Crystal; Space group; Method; Magnetic moment per atom [Bohr magnetons per atom]
Y₂Co₃Ni; R3̄m, #166; r2SCAN meta-GGA; 0.5